{"compound": "a-Si3Te5Se2", "method": "r2SCAN+rVV10", "remark": "a learned potential made the glass", "mean Born effective charge of selenium [e]": -1.38, "mean Born effective charge of silicon [e]": 1.90, "mean Born effective charge of tellurium [e]": -0.58}
{"compound": "zinc-blende GaAs", "space_group": "F-43m", "system": "at 600 K", "method": "DFT-r2SCAN", "lattice thermal conductivity [W m⁻¹ K⁻¹]": 19, "isotope-pure lattice thermal conductivity (LTC) [W m⁻¹ K⁻¹]": 20, "κL at 100 nm grain size [W m⁻¹ K⁻¹]": 10, "lattice contribution to the thermal diffusivity [mm²/s]": 11, "constant-volume volumetric heat capacity ρc_v [MJ/(m³ K)]": 1.79, "heat-capacity-weighted anharmonic linewidth-to-frequency ratio in percent": 1.1}
{"compound": "cubic CaGeSe2", "space_group": "Fd-3m, No. 227", "method": "DFT-r2SCAN", "volumetric mass density [g/cm³]": 4.564, "⟨dNN⟩ [Å]": 2.889, "a-axis length [Å]": 11.64, "avg. NN distance at the Se site (6 neighbors) [Å]": 2.910}
{"compound": "SrRuO4", "space_group": "I41/a", "method": "DFT-r2SCAN", "B/G ratio": 2.67, "longitudinal speed of sound [km s⁻¹]": 4.79, "transverse speed of sound [km s⁻¹]": 2.39, "Debye sound velocity vD [km s⁻¹]": 2.68, "θ_Debye [K]": 327, "minimum lattice thermal conductivity [W m⁻¹ K⁻¹]": 0.89}
{"compound": "monoclinic strontium silver antimonide Sr3Ag2Sb4", "space_group": "C2/m, No. 12", "method": "r2SCAN+rVV10", "lightness (L*)": 68, "a*": 6, "CIELAB b*": -5, "chroma C*": 8}
{"compound": "FeCo3", "space_group": "Pm-3m", "method": "DFT-r2SCAN", "volumetric mass density [g/cm³]": 8.73, "E_hull (compound itself excluded from the hull) [meV per atom]": 97, "atomisation energy per atom [eV/atom]": 4.72, "N(EF) [per eV per atom]": 0.54}
{"compound": "α-AgGaO2", "space_group": "R-3m", "system": "+1.6% uniaxial strain along [0001]", "method": "DFT-PBEsol", "strain energy [meV per atom]": 3.466, "axial stress under uniaxial loading (tensile positive) [GPa]": 6.147}
{"compound": "Co2LiSi", "space_group": "Fm-3m", "method": "DFT-PBEsol", "D(E) averaged from about 0.2 eV below to about 0.2 eV above EF [states/eV per atom]": 0.590, "avg. Fermi velocity vF [10⁵ m/s]": 3.784, "G_VRH [GPa]": 126.6, "Hill-averaged Young's modulus [GPa]": 310.8, "elastic stiffness constant C11 [GPa]": 333.7, "elastic stiffness constant C12 [GPa]": 118.1}
{"compound": "monoclinic thallium lanthanum plutonium telluride Tl3LaPu2Te6", "space_group": "C2/m, No. 12", "method": "r2SCAN+rVV10", "volume per atom [Å3/atom]": 36}
{"compound": "L-Mg2NF", "system": "300 K", "method": "DFT-r2SCAN", "a-axis κph within one 100 nm crystallite [W m⁻¹ K⁻¹]": 9.5, "b-axis κph within one 100 nm crystallite [W m⁻¹ K⁻¹]": 9.5, "c-axis lattice thermal conductivity of a single 100 nm grain [W m⁻¹ K⁻¹]": 5.7}
{"compound": "tetragonal TaO2(100)/cubic BAs(110)", "method": "r2SCAN+rVV10 with HSE06 band edges", "remark": "this method failed a lab check: a barrier's change between two metals on one substrate", "electron injection barrier [eV]": 1.11, "hole injection barrier [eV]": 0.649}
{"compound": "orthorhombic potassium lanthanum magnesium sulfide KLaMgS3", "space_group": "Pnma, No. 62", "method": "DFT-HSE06", "calculated energy gap [eV]": 3.6}